Calculated properties

Compound & Symmetry & Functional & Result & measured \\
\hline
C2H3InO5 & I-42d & r2SCAN+rVV10 & electron mass (in the ab plane) 5.0 m_e; electron mass (along c) 2.2 m_e & - \\
C2H5O6P & P2_1/c & r2SCAN+rVV10 & electron mass (along b) 4.5 m_e & - \\
Rb2TcCl6 & I4/mmm & r2SCAN+rVV10 & electron mass (in the ab plane) 1.6 m_e & - \\
DyPN2 & Pmmn & r²SCAN & electron mass (along b) 0.62 m_e; electron mass (along c) 0.72 m_e; electron mass (along a) 0.78 m_e & - \\
RbBa3SbO6 & R-3c & r²SCAN & electron mass (in the ab plane) 0.46 m_e; electron mass (along c) 0.41 m_e & - \\
Sr2P7Cl & C2/c & r2SCAN+rVV10 & electron mass (at 5° from c) 2.9 m_e; electron mass (at 5° from the normal to the bc plane) 8.7 m_e; electron mass (along b) 10 m_e & - \\
C18H10S2 & P2_1/c & r2SCAN+rVV10 & electron mass (along b) 2.1 m_e; electron mass (at 13° from [101]) 43 m_e & - \\
LaAc4N5 & I4 & r²SCAN & electron mass (in the ab plane) 0.24 m_e; electron mass (along c) 1.4 m_e & - \\
Tl2Cu2TeO6 & C2/m & r²SCAN & electron mass (along a) 5.2 m_e; electron mass (along b) 6.0 m_e; electron mass (normal to the ab plane) 9.9 m_e & - \\
LiTl2VBr6 & P-1 & r2SCAN+U+rVV10 & electron mass (at 3° from b) 3.8 m_e; electron mass (at 20° from [10−1]) 22 m_e & - \\
SiO2 & P6_322 & r²SCAN & electron mass (in the ab plane) 0.58 m_e; electron mass (along c) 0.58 m_e & SiO2 (amorphous): electron mass = 0.5 m_e (film, tunnelling effective mass, thermally grown thin oxide, Fowler-Nordheim tunnelling) \\
Mg3(BO3)2 & R-3c & r²SCAN & electron mass (in the ab plane) 0.53 m_e; electron mass (along c) 0.37 m_e & - \\
RbCaUBr6 & P-31c & r2SCAN+U & electron mass (in the ab plane) 6.7 m_e & - \\
SrSeO3 & P2_1/c & r²SCAN & electron mass (at 4° from the normal to the bc plane) 0.70 m_e; electron mass (along b) 2.2 m_e; electron mass (at 4° from c) 2.4 m_e & - \\
SrRhAsO6 & P312 & r²SCAN & electron mass (in the ab plane) 9.2 m_e & - \\
Ba2TbInS5 & Cmc2_1 & r2SCAN+rVV10 & electron mass (along a) 0.22 m_e; electron mass (along c) 0.39 m_e; electron mass (along b) 0.66 m_e & - \\
SrNpO3 & Imma & r²SCAN & electron mass (along c) 2.8 m_e; electron mass (along a) 3.8 m_e; electron mass (along b) 5.0 m_e & - \\
CsCuHgF6 & Imma & r²SCAN & electron mass (along a) 1.1 m_e; electron mass (along b) 29 m_e; electron mass (along c) 33 m_e & - \\
AcCuZr2N4 & Cmcm & r²SCAN & electron mass (along a) 0.53 m_e; electron mass (along b) 1.3 m_e; electron mass (along c) 3.1 m_e & - \\
V2O2IBr & Pmm2 & r2SCAN+U+rVV10 & electron mass (along b) 1.7 m_e; electron mass (along a) 3.1 m_e & - \\
Ba2Ag2HfSe5 & C2/m & r2SCAN+rVV10 & electron mass (along b) 0.21 m_e; electron mass (at 9° from a) 0.86 m_e; electron mass (at 9° from the normal to the ab plane) 2.2 m_e & - \\
P2Te2O9 & Cc & r²SCAN & electron mass (at 24° from a) 3.5 m_e; electron mass (along b) 5.3 m_e; electron mass (at 6° from [101]) 6.0 m_e & - \\
Rb2Mn3Se4 & Ibam & r2SCAN+rVV10 & electron mass (along a) 2.2 m_e; electron mass (along b) 6.5 m_e; electron mass (along c) 9.3 m_e & - \\
Ba2SrAl2P4 & C2/m & r2SCAN+rVV10 & electron mass (along b) 0.17 m_e; electron mass (along c) 0.65 m_e; electron mass (normal to the bc plane) 1.2 m_e & - \\
C6H15N3O10P2 & P21 & r2SCAN+rVV10 & electron mass (along b) 7.7 m_e; electron mass (along a) 17 m_e & - \\
C2H8NO6P & P2_1/c & r2SCAN+rVV10 & electron mass (along b) 27 m_e; electron mass (at 15° from the normal to the ab plane) 39 m_e & - \\
NaRaCuF6 & P312 & r²SCAN & electron mass (in the ab plane) 33 m_e & - \\
TlCdCrF6 & Imma & r2SCAN+U & electron mass (along a) 0.78 m_e & - \\
TlAg2AlF6 & R-3 & r²SCAN & electron mass (in the ab plane) 0.80 m_e; electron mass (along c) 0.63 m_e & - \\
C26H22O10 & P-1 & r2SCAN+rVV10 & electron mass (along a) 3.0 m_e; electron mass (at 12° from b) 42 m_e & - \\
Tl3Ca2SbO6 & C2/m & r²SCAN & electron mass (at 15° from a) 0.20 m_e; electron mass (at 15° from the normal to the ab plane) 0.46 m_e; electron mass (along b) 0.60 m_e & - \\
Fr2Rh3Se4 & Fmmm & r2SCAN+rVV10 & electron mass (along a) 2.2 m_e; electron mass (along b) 3.4 m_e & - \\